DFT results

C15H10F5NO [Cc] was studied in r2SCAN+rVV10, where its hole mass (along [10−1]) equals 8.3 m_e, its hole mass (at 18° from [101]) equals 16 m_e and its hole mass (along b) equals 18 m_e. LiCaVO4 [Cmcm] was studied in DFT-r2SCAN, where its hole mass (along a) equals 1.3 m_e, its hole mass (along c) equals 8.0 m_e and its hole mass (along b) equals 13 m_e. Within r2SCAN+U, Ruddlesden–Popper SrLa₂Fe₂O₇ [I4/mmm] is found to have a hole mass (in the ab plane) of 0.69 m_e. YAuO₃ [Pbcm] was studied in DFT-r2SCAN, where its hole mass (along c) equals 1.3 m_e, its hole mass (along b) equals 1.3 m_e and its hole mass (along a) equals 11 m_e. Within DFT-r2SCAN, Y₃VO₇ [C222₁] is found to have a hole mass (along a) of 1.0 m_e, a hole mass (along c) of 2.9 m_e and a hole mass (along b) of 3.0 m_e. Within r2SCAN+rVV10, Cs2LiSrBr5 [Cmc21] is found to have a hole mass (along a) of 3.7 m_e and a hole mass (along c) of 11 m_e. Na₂YbWO₄(PO₄) [Ibca] was studied in DFT-r2SCAN, where its hole mass (along a) equals 20 m_e and its hole mass (along b) equals 32 m_e. Within DFT-r2SCAN, AcH₃F₆ [R3m] is found to have a hole mass (in the ab plane) of 5.3 m_e and a hole mass (along c) of 8.0 m_e. Na₂SrCoO₄ [I-4] was studied in r2SCAN+U, where its hole mass (in the ab plane) equals 13 m_e. Within r2SCAN+U, TiVO₃ [R3c] is found to have a hole mass (in the ab plane) of 4.6 m_e and a hole mass (along c) of 1.5 m_e. Li₅VO₄F [Cc] was studied in r2SCAN+U, where its hole mass (along b) equals 20 m_e, its hole mass (normal to the bc plane) equals 26 m_e and its hole mass (along c) equals 46 m_e. Within DFT-r2SCAN, beta-NaGaO₂ is found to have a hole mass (along c) of 1.8 m_e, a hole mass (along b) of 5.6 m_e and a hole mass (along a) of 8.0 m_e. InAlF4 [I4/mcm] was studied in DFT-r2SCAN, where its hole mass (in the ab plane) equals 3.6 m_e and its hole mass (along c) equals 26 m_e. Within DFT-r2SCAN, CsH₂ClF₈ [P-1] is found to have a hole mass (at 11° from a) of 16 m_e, a hole mass (at 19° from [011]) of 21 m_e and a hole mass (at 12° from [01−1]) of 41 m_e. Within r2SCAN+rVV10, Ba₆Bi₃As [P2₁/c] is found to have a hole mass (at 3° from [10−1]) of 2.9 m_e, a hole mass (along b) of 2.9 m_e and a hole mass (at 23° from the normal to the bc plane) of 4.1 m_e. Cs₄Zn₃F₁₀ [Cmce] was studied in DFT-r2SCAN, where its hole mass (along c) equals 23 m_e and its hole mass (along a) equals 41 m_e.